Simulation summary

DFT-r2SCAN run on ScFe2In (Pmma) finished: hull distance = 78 meV/atom, cohesive energy (E_coh) = 4.14 eV per atom, density of states at the Fermi energy = 0.62 per eV per atom, bare Sommerfeld coefficient = 5.84 mJ/(mol K²), D_calc = 6.58 g/cm³
DFT-r2SCAN run on tetragonal Sc5SnSi2 (#140) finished: hull distance = 30 meV/atom, cohesive energy (E_coh) = 4.85 eV per atom, density of states at the Fermi energy = 0.94 per eV per atom, bare Sommerfeld coefficient = 17.68 mJ/(mol K²), D_calc = 3.96 g/cm³, DFT+SOC formation energy = -0.761 eV per atom
DFT-r2SCAN run on monoclinic Sr2Au6ZnAl (#12) finished: hull distance = 79 meV/atom, cohesive energy (E_coh) = 3.48 eV per atom, density of states at the Fermi energy = 0.36 per eV per atom, bare Sommerfeld coefficient = 8.4 mJ/(mol K²), D_calc = 10.41 g/cm³, DFT+SOC formation energy = -0.570 eV per atom
DFT-r2SCAN run on hexagonal YMn6GaGe5 (#187) finished: hull distance = 42 meV/atom, cohesive energy (E_coh) = 3.81 eV per atom, density of states at the Fermi energy = 0.55 per eV per atom, bare Sommerfeld coefficient = 16.8 mJ/(mol K²), D_calc = 7.10 g/cm³
r2SCAN+rVV10 run on trigonal SbS (#164) finished: hull distance = 79 meV/atom, cohesive energy (E_coh) = 3.12 eV per atom, density of states at the Fermi energy = 0.04 per eV per atom, bare Sommerfeld coefficient = 0.20 mJ/(mol K²), D_calc = 4.95 g/cm³, DFT+SOC formation energy = -0.178 eV per atom
DFT-r2SCAN run on orthorhombic YSc5In2 (#55) finished: hull distance = 33 meV/atom, cohesive energy (E_coh) = 3.98 eV per atom, density of states at the Fermi energy = 0.68 per eV per atom, bare Sommerfeld coefficient = 12.88 mJ/(mol K²), D_calc = 4.67 g/cm³
DFT-r2SCAN run on orthorhombic ZrReSi2 (#55) finished: hull distance = 46 meV/atom, cohesive energy (E_coh) = 6.31 eV per atom, density of states at the Fermi energy = 0.51 per eV per atom, bare Sommerfeld coefficient = 4.76 mJ/(mol K²), D_calc = 8.84 g/cm³, DFT+SOC formation energy = -0.653 eV per atom
DFT-r2SCAN run on YSnGe2 (P4/mmm) finished: hull distance = 166 meV/atom, cohesive energy (E_coh) = 4.13 eV per atom, density of states at the Fermi energy = 0.48 per eV per atom, bare Sommerfeld coefficient = 4.52 mJ/(mol K²), D_calc = 6.70 g/cm³, DFT+SOC formation energy = -0.350 eV per atom
DFT-r2SCAN run on orthorhombic Pd5AuAl6 (#65) finished: hull distance = 46 meV/atom, cohesive energy (E_coh) = 4.59 eV per atom, density of states at the Fermi energy = 0.27 per eV per atom, bare Sommerfeld coefficient = 7.6 mJ/(mol K²), D_calc = 8.51 g/cm³, DFT+SOC formation energy = -0.800 eV per atom
r2SCAN+rVV10 run on Au3In2Bi2 (C2/m) finished: hull distance = 108 meV/atom, cohesive energy (E_coh) = 3.17 eV per atom, density of states at the Fermi energy = 0.37 per eV per atom, bare Sommerfeld coefficient = 6.09 mJ/(mol K²), D_calc = 11.94 g/cm³, DFT+SOC formation energy = -0.033 eV per atom
DFT-r2SCAN run on Ti8TaBi2 (C2/m) finished: hull distance = 21 meV/atom, cohesive energy (E_coh) = 4.66 eV per atom, density of states at the Fermi energy = 0.61 per eV per atom, bare Sommerfeld coefficient = 15.9 mJ/(mol K²), D_calc = 7.99 g/cm³, DFT+SOC formation energy = -0.095 eV per atom
DFT-r2SCAN run on CaCoRuAs2 (I-4m2) finished: hull distance = 52 meV/atom, cohesive energy (E_coh) = 4.40 eV per atom, density of states at the Fermi energy = 0.41 per eV per atom, bare Sommerfeld coefficient = 4.80 mJ/(mol K²), D_calc = 6.57 g/cm³
DFT-r2SCAN run on tetragonal ScCu5Ga2 (#123) finished: hull distance = 77 meV/atom, cohesive energy (E_coh) = 3.84 eV per atom, density of states at the Fermi energy = 0.27 per eV per atom, bare Sommerfeld coefficient = 5.12 mJ/(mol K²), D_calc = 7.76 g/cm³
DFT-r2SCAN run on tetragonal FeCo6 (#139) finished: hull distance = 3 meV/atom, cohesive energy (E_coh) = 4.78 eV per atom, density of states at the Fermi energy = 0.80 per eV per atom, bare Sommerfeld coefficient = 13.30 mJ/(mol K²), D_calc = 8.75 g/cm³
DFT-r2SCAN run on LaRhGa (Pnma) finished: hull distance = 0.0 meV/atom, cohesive energy (E_coh) = 4.95 eV per atom, density of states at the Fermi energy = 0.51 per eV per atom, bare Sommerfeld coefficient = 3.63 mJ/(mol K²), D_calc = 8.28 g/cm³
DFT-r2SCAN run on Ti5Si2C3 MAX phase finished: hull distance = 13 meV/atom, cohesive energy (E_coh) = 6.46 eV per atom, density of states at the Fermi energy = 0.28 per eV per atom, bare Sommerfeld coefficient = 6.5 mJ/(mol K²), D_calc = 4.46 g/cm³
DFT-r2SCAN run on BaLaRh2In4 (Amm2) finished: hull distance = 33 meV/atom, cohesive energy (E_coh) = 3.97 eV per atom, density of states at the Fermi energy = 0.37 per eV per atom, bare Sommerfeld coefficient = 6.96 mJ/(mol K²), D_calc = 8.04 g/cm³
DFT-r2SCAN run on NbV5Ru4 (P4/mmm) finished: hull distance = 86 meV/atom, cohesive energy (E_coh) = 5.77 eV per atom, density of states at the Fermi energy = 0.86 per eV per atom, bare Sommerfeld coefficient = 20.2 mJ/(mol K²), D_calc = 9.01 g/cm³
DFT-r2SCAN run on hexagonal Y3Mg3Pd2Ag (#189) finished: hull distance = 4 meV/atom, cohesive energy (E_coh) = 3.72 eV per atom, density of states at the Fermi energy = 0.80 per eV per atom, bare Sommerfeld coefficient = 16.92 mJ/(mol K²), D_calc = 5.49 g/cm³
r2SCAN+rVV10 run on KRhUSe3 (Cmcm) finished: hull distance = 56 meV/atom, cohesive energy (E_coh) = 4.68 eV per atom, density of states at the Fermi energy = 0.38 per eV per atom, bare Sommerfeld coefficient = 5.34 mJ/(mol K²), D_calc = 6.85 g/cm³, DFT+SOC formation energy = -1.215 eV per atom
DFT-r2SCAN run on orthorhombic ScHf2Sn (#63) finished: hull distance = 0.0 meV/atom, cohesive energy (E_coh) = 5.44 eV per atom, density of states at the Fermi energy = 0.52 per eV per atom, bare Sommerfeld coefficient = 4.96 mJ/(mol K²), D_calc = 9.26 g/cm³, DFT+SOC formation energy = -0.439 eV per atom
DFT-r2SCAN run on hexagonal Nd2Mn3Cu9P7 (#174) finished: hull distance = 0.0 meV/atom, density of states at the Fermi energy = 0.09 per eV per atom, bare Sommerfeld coefficient = 4.4 mJ/(mol K²), D_calc = 6.77 g/cm³, total magnetic moment μ_tot excluding 4f electrons = 4.8 μB per formula unit
DFT-r2SCAN run on cubic Ba2MgSn (#225) finished: hull distance = 126 meV/atom, cohesive energy (E_coh) = 2.72 eV per atom, density of states at the Fermi energy = 0.18 per eV per atom, bare Sommerfeld coefficient = 1.72 mJ/(mol K²), D_calc = 4.44 g/cm³, DFT+SOC formation energy = -0.464 eV per atom
r2SCAN+rVV10 run on monoclinic ordered HgGeAs1.5P0.5 (#5) finished: hull distance = 44 meV/atom, cohesive energy (E_coh) = 2.78 eV per atom, density of states at the Fermi energy = 0.002 per eV per atom, bare Sommerfeld coefficient = 0.016 mJ/(mol K²), D_calc = 6.86 g/cm³, DFT+SOC formation energy = -0.010 eV per atom
DFT-r2SCAN run on ScMgSi (I4/mmm) finished: hull distance = 61 meV/atom, cohesive energy (E_coh) = 4.00 eV per atom, density of states at the Fermi energy = 0.32 per eV per atom, bare Sommerfeld coefficient = 2.25 mJ/(mol K²), D_calc = 2.81 g/cm³
DFT-r2SCAN run on orthorhombic CaAuSn2 (#63) finished: hull distance = 111 meV/atom, cohesive energy (E_coh) = 3.50 eV per atom, density of states at the Fermi energy = 0.28 per eV per atom, bare Sommerfeld coefficient = 2.68 mJ/(mol K²), D_calc = 7.95 g/cm³, DFT+SOC formation energy = -0.498 eV per atom
DFT-r2SCAN run on CsRb4Zn3F12 (Im-3m) finished: hull distance = 80 meV/atom, cohesive energy (E_coh) = 3.58 eV per atom, density of states at the Fermi energy = 0.12 per eV per atom, bare Sommerfeld coefficient = 5.8 mJ/(mol K²), D_calc = 4.41 g/cm³
DFT-r2SCAN run on monoclinic Sr8Sn2Si (#12) finished: hull distance = 95 meV/atom, cohesive energy (E_coh) = 2.76 eV per atom, density of states at the Fermi energy = 0.36 per eV per atom, bare Sommerfeld coefficient = 9.2 mJ/(mol K²), D_calc = 3.70 g/cm³, DFT+SOC formation energy = -0.442 eV per atom
DFT-r2SCAN run on Ti4RhBi2 (I4/mcm) finished: hull distance = 22 meV/atom, cohesive energy (E_coh) = 4.51 eV per atom, density of states at the Fermi energy = 0.39 per eV per atom, bare Sommerfeld coefficient = 6.44 mJ/(mol K²), D_calc = 8.32 g/cm³, DFT+SOC formation energy = -0.381 eV per atom
DFT-r2SCAN run on hexagonal ScCo3Ge2 (#191) finished: hull distance = 111 meV/atom, cohesive energy (E_coh) = 4.61 eV per atom, density of states at the Fermi energy = 0.45 per eV per atom, bare Sommerfeld coefficient = 6.36 mJ/(mol K²), D_calc = 7.41 g/cm³
DFT-r2SCAN run on rhombohedral ScCr2GeS6 (#146) finished: hull distance = 116 meV/atom, cohesive energy (E_coh) = 4.31 eV per atom, density of states at the Fermi energy = 0.18 per eV per atom, bare Sommerfeld coefficient = 4.2 mJ/(mol K²), D_calc = 3.71 g/cm³
DFT-r2SCAN run on monoclinic CaAs2 (#11) finished: hull distance = 19 meV/atom, cohesive energy (E_coh) = 3.47 eV per atom, density of states at the Fermi energy = 0.008 per eV per atom, bare Sommerfeld coefficient = 0.06 mJ/(mol K²), D_calc = 4.55 g/cm³